| Formula | Space group | Case | Method | Energy relative to the unstrained cell [meV/atom] | Mean in-plane stress, positive in tension [GPa] |
|---|---|---|---|---|---|
| Na2Te | Fm-3m | -1.6% biaxial strain in the (001) plane | PET-OMat-S (machine-learned potential) | 1.743 | -0.559 |